Computed values

| formula | space group | system | theory | result |
|---|---|---|---|---|
| FeCo | P63/mmc | double counting: fixed, kelvin: 600 | r2SCAN+DMFT at 600 K with a fixed double counting | spectral weight on magnetic ions normalised to the total at the poorer edge of the DMFT energy gap, assigned 0 if there is no gap or a broad band sets it 0.00 % |
| Tl5Te2Br | I4/mcm | - | r2SCAN+rVV10 shifted to the HSE06 gap | n∞ 3.62; ε_inf 13.1; index of refraction at 589 nm 4.87; long-wavelength birefringence 0.007; Δn at 589 nm 0.029; direct absorption onset at α = 1 μm⁻¹ 1.25 eV |
| CuIn4SnS8 | R3m | at a temperature of 300 K | DFT-r2SCAN | median phonon MFP for thermal transport 50 nm; thermal-conductivity-weighted median phonon group velocity 2.3 km/s; median lifetime of heat-carrying phonons 19 ps |
| Ba2Mn2O5 | Pbam | at a temperature of 600 K | r2SCAN+U | κL along a in a single 100 nm grain 2.3 W/mK; grain-interior phonon thermal conductivity parallel to b at 100 nm grain size 2.1 W/mK; single-grain lattice thermal conductivity κl (c axis, 100 nm grain) 3.2 W/mK |
| GeTe | Pnma | at 300 K | r2SCAN+rVV10 | median phonon MFP for thermal transport 22 nm; thermal-conductivity-weighted median phonon group velocity 1.5 km/s; median lifetime of heat-carrying phonons 13 ps |
| La3BeScS7 | P63 | - | r2SCAN shifted to the HSE06 gap | refractive index for 589 nm light polarised normal to the c axis 2.70; n (E ∥ c, λ = 589 nm) 2.74 |
| C13H9Cu2N3O4 | Pc | - | r2SCAN+rVV10 | Cu 3d electron count per atom (filled states) 9.6; occupied Cu 3d band center relative to the valence band maximum -1.00 eV; C 2p electron count per atom (filled states) 2.4; occupied C 2p band center relative to the valence band maximum -5.63 eV; O 2p electron count per atom (filled states) 4.7; occupied O 2p band center relative to the valence band maximum -4.49 eV |
| Y2MgZrO6 | P21/c | - | DFT-r2SCAN | ratio of bulk modulus to shear modulus 1.98; longitudinal sound velocity 7.05 km/s; transverse acoustic velocity 3.87 km/s; average sound speed v_avg 4.31 km/s; T_Debye 558 K; κL,min 1.6 W/mK |